First-principles data

HSE06 + SOC predicts that YMgAl (P-62m) has a undoped Seebeck coefficient with scattering by density of states (300 K) of 5 μV/K, a undoped Seebeck coefficient with scattering by density of states (600 K) of 10 μV/K and a undoped Seebeck coefficient with scattering by density of states (900 K) of 7 μV/K. GAM predicts that Sr₂Cu₂CdO₂Se₂ (I4/mmm, No. 139) has a volume of 19.9 Å³/atom. r²SCAN with HSE06 band edges gives Zr on Si's site in ZrSiO4 (I41/amd) (in the growth that favours it most) a formation energy with Fermi level in mid gap of 2.97 eV. GGA-PBEsol predicts that beta-DyAl₃ has a shear modulus of 65 GPa and a Young's modulus of 155 GPa. r2SCAN meta-GGA predicts that MgMo₃S₄ (P1̄, No. 2) has an energy of formation of -0.98 eV/atom. r2SCAN meta-GGA gives MgTiPt (P-3m1) a unscreened plasma energy of free electrons of 3.03 eV, a least unscreened plasma energy over polarisations of 2.36 eV, a lowest plasmon of 13.68 eV, a plasmonic quality −ε1/ε2 at 633 nm of 0.14, a sunlight absorbed by an opaque piece of 42 % and a daylight through a 10 nm film of 24 %. a search for surface states (r²SCAN+rVV10) predicts that Cu2MgSiTe4 (I-42m) (face: (1 0 2)) has a calculated part of the gap that surface states fill of 0.72 eV, a calculated reach of filled surface states into the gap of 0.00 eV and a calculated reach of empty surface states into the gap of 0.72 eV. r2SCAN meta-GGA predicts that Ca3Pd4Ga2 (C2/m) (remark: metallic, and in good metals electrons carry most of the heat) has a bulk over shear modulus of 2.91, a longitudinal sound speed of 4.14 km/s, a transverse sound speed of 2.01 km/s, a mean sound speed of 2.26 km/s, a Debye temperature of 244 K and a minimum lattice thermal conductivity of 0.60 W/(m K). r²SCAN+U gives Fr₂TlFeO₄ (I4̄, No. 82) a quadrupole coupling size (O) of 6.02 MHz and a highest NQR line (O) of 1.80 MHz. r2SCAN meta-GGA predicts that Be₂SnSiAs₄ (I4̄, No. 82) has an energy above hull of 14 meV/atom, a cohesive energy of 3.64 eV/atom, a density of 4.69 g/cm³ and a formation energy with spin-orbit coupling of -0.259 eV/atom. r2SCAN meta-GGA predicts that a-W₀.₅₅Si₀.₂₁P₀.₂₄ (remark: a learned potential made the glass; not converged) has a thermopower at 300 K of 4.1 μV/K. HSE06 hybrid DFT predicts that AgRu(SO₄)₂ (C2/m, No. 12) has a calculated least direct gap of 2.39 eV. Experiment gives Mn2GeO4 (Pbam) a refractive index of 2.04 (high-pressure form, orthorhombic, mean index). HSE06 hybrid DFT predicts that Sr2PbO4-type Mn₂GeO₄ has an electronic permittivity of 4.16, a refractive index of 2.04, a birefringence of 0.032, a reflectance below the gap of 0.117 and an electronic polarisability of 8.85 Å³ per formula unit. SOGGA predicts that Lu10CuAu (I4/mmm) (+2.4% uniaxial strain along [001]) has a density of states within about 0.4 eV of the Fermi level of 1.243 states/eV per atom, an energy relative to the unstrained cell of 2.447 meV/atom and a uniaxial stress, positive in tension of 1.518 GPa. DFT-LDA predicts that KBC (P6₃/mmc, No. 194) (remark: doubtful: it includes the strain energy of another functional's geometry) has an energy of formation of 0.13 eV/atom. r²SCAN+U predicts that CsPbMoF₆ (Imma, No. 74) has a sizes of spin moments (with spin-orbit coupling, Mo) of 1.72 μB and a net spin moment (with spin-orbit coupling) of 3.00 μB per formula unit. GGA-PBEsol gives ZrTiAl₂ (P4/mmm, No. 123) a volume of 17.3 Å³/atom. In the lab, BeO (P63mc) shows an electronic permittivity of 2.95 (square of refractive index) and a size of the birefringence of 0.014 (single crystal). In the lab, BeO (hexagonal, P63mc) shows a refractive index of 1.719 (293 K). GGA-PBEsol gives BeO (F4̄3m, No. 216) a mean electronic relative permittivity of 3.139, a long-wavelength refractive index (mean over directions) of 1.772 and a birefringence (extraordinary less ordinary index) of 0.000. In the lab, MoIr (Pmma) shows a band gap of 0 eV (a metal, no gap). HSEsol gives B19 MoIr (Pmma, No. 51) a calculated band gap of 0.00 eV. r²SCAN+rVV10 gives YBiS₃ (P2₁/m, No. 11) (at 300 kelvin) a cubic forces at classical thermal displacements percent of harmonic of 19, a four phonon percent of heat carrying phonons scattering of 5 and a tunnelling percent of conductivity of 4. r2SCAN meta-GGA gives Sr2Au3Sn5 (Ibam) a mean Bader basin volume (Sr) of 21.0 Å³, a mean Bader basin volume (Au) of 29.2 Å³ and a mean Bader basin volume (Sn) of 26.7 Å³. SevenNet-0 (machine-learned potential) predicts that MoNbNi (Ima2, No. 46) (remark: without LO-TO splitting) has a top optical phonon of 260 cm-1. r²SCAN with the coupling to phonons predicts that Sc₂Cu₅Ga₃ (R3̄m, No. 166) (spin-orbit: if heavy) has a Sommerfeld coefficient γ in r2SCAN, with any correction for spin-orbit coupling of 14.89 mJ/(mol K²). r²SCAN + SOC gives n-type carriers in CsSi(P₂O₇)F (P2₁, No. 4) a Seebeck coefficient at 600 K (doping 1e+18 per cm³) of -501 μV/K, a Seebeck coefficient at 600 K (doping 1e+19 per cm³) of -305 μV/K and a Seebeck coefficient at 600 K (doping 1e+20 per cm³) of -129 μV/K.